{"compound": "ordered ZnTe0.5Se0.5", "space_group": "#115", "method": "r2SCAN meta-GGA", "bandgap temperature coefficient dE_g/dT at 300 K [meV/K]": -0.39, "zero-point renormalization of the band gap [meV]": -56, "band gap renormalization at 300 K [meV]": -141, "temperature-induced bandgap shift from 0 K to 300 K [meV]": -85, "directionally averaged high-frequency permittivity": 7.20}
{"compound": "Al2ZnGeN4", "space_group": "#121", "method": "r2SCAN meta-GGA", "lattice dilation term of the bandgap temperature coefficient at 300 K [meV/K]": -0.08, "lattice expansion contribution to the zero-point renormalization of the band gap [meV]": -56, "thermal expansion (TE) correction to the static-lattice bandgap at 300 K [meV]": -65}
{"compound": "In2TeSe4", "space_group": "I4/m", "method": "r2SCAN meta-GGA", "electron-phonon contribution to the band gap temperature coefficient at 300 K (fixed lattice) [meV/K]": -0.97, "explicit (electron-phonon) part of the zero-point shift of E_g [meV]": -122, "phonon-induced band gap shift at 300 K (fixed lattice, including zero-point motion) [meV]": -350}
{"compound": "ordered Mg0.5Zn0.5Se", "space_group": "#26", "method": "r2SCAN meta-GGA", "electron-phonon contribution to the band gap temperature coefficient at 300 K (fixed lattice) [meV/K]": -0.59, "explicit (electron-phonon) part of the zero-point shift of E_g [meV]": -102, "phonon-induced band gap shift at 300 K (fixed lattice, including zero-point motion) [meV]": -232}
{"compound": "ordered Mg0.75Zn0.25O", "space_group": "#123", "method": "r2SCAN meta-GGA", "electron-phonon contribution to the band gap temperature coefficient at 300 K (fixed lattice) [meV/K]": -0.41, "explicit (electron-phonon) part of the zero-point shift of E_g [meV]": -436, "phonon-induced band gap shift at 300 K (fixed lattice, including zero-point motion) [meV]": -484}
{"compound": "chalcopyrite GaAs0.5P0.5", "method": "r2SCAN meta-GGA", "electron-phonon contribution to the band gap temperature coefficient at 300 K (fixed lattice) [meV/K]": -0.30, "explicit (electron-phonon) part of the zero-point shift of E_g [meV]": -49, "phonon-induced band gap shift at 300 K (fixed lattice, including zero-point motion) [meV]": -113}
{"compound": "magnesium tantalate", "space_group": "#136", "method": "r2SCAN meta-GGA", "electron-phonon contribution to the band gap temperature coefficient at 300 K (fixed lattice) [meV/K]": -0.20, "explicit (electron-phonon) part of the zero-point shift of E_g [meV]": -484, "phonon-induced band gap shift at 300 K (fixed lattice, including zero-point motion) [meV]": -500}
{"compound": "2H-gallium(II) sulfide", "method": "r2SCAN meta-GGA", "electron-phonon contribution to the band gap temperature coefficient at 300 K (fixed lattice) [meV/K]": -0.45, "explicit (electron-phonon) part of the zero-point shift of E_g [meV]": -106, "phonon-induced band gap shift at 300 K (fixed lattice, including zero-point motion) [meV]": -194}
{"compound": "Cd7ZnTe8", "space_group": "F-43m", "method": "r2SCAN meta-GGA", "bandgap temperature coefficient dE_g/dT at 300 K [meV/K]": -0.31, "zero-point renormalization of the band gap [meV]": -47, "band gap renormalization at 300 K [meV]": -120, "temperature-induced bandgap shift from 0 K to 300 K [meV]": -73, "directionally averaged high-frequency permittivity": 7.60}
{"compound": "ordered Ga0.75Al0.25N", "space_group": "#6", "method": "r2SCAN meta-GGA", "electron-phonon contribution to the band gap temperature coefficient at 300 K (fixed lattice) [meV/K]": -0.31, "explicit (electron-phonon) part of the zero-point shift of E_g [meV]": -227, "phonon-induced band gap shift at 300 K (fixed lattice, including zero-point motion) [meV]": -278}
{"compound": "Tm2MgSe4", "space_group": "Fd-3m", "method": "r2SCAN meta-GGA", "remark": "4f levels left out", "electron-phonon contribution to the band gap temperature coefficient at 300 K (fixed lattice) [meV/K]": -0.28, "explicit (electron-phonon) part of the zero-point shift of E_g [meV]": -97, "phonon-induced band gap shift at 300 K (fixed lattice, including zero-point motion) [meV]": -148}